Simulation summary

In2Au4SbP (I4/mmm) by DFT (PBEsol) => cell volume V (16 atoms) 336.0 Å³
Ca3Al2Si4 (C2/m) by r2SCAN meta-GGA => cell volume V (18 atoms) 383.6 Å³, volume per atom 21.31 Å³
KLi2Bi (Pmmn) by DFT (PBEsol) => cell volume V (8 atoms) 225.9 Å³
NbRuGe (P-6m2) by revTPSS => cell volume V 45.34 Å³, number of formula units Z 1, volume per atom 15.11 Å³
SrV₂F₁₂ (P4̄m2) by r2SCAN+rVV10 => cell volume V 219.3 Å³, number of atoms in the cell 15
Li2Pt3B (P4332) by PBE+D3 => cell volume V 307.0 Å³, number of atoms in the cell 24, volume per atom 12.79 Å³
Hf4S (Pm-3m) by MACE-MPA-0 (machine-learned potential) => cell volume V 109.2 Å³, number of formula units Z 1
TaFeNi2 (P4/mmm) by HSE06 hybrid DFT (remark: doubtful: the cell isn't fully relaxed) => cell volume V (4 atoms) 49.61 Å³, volume per atom 12.40 Å³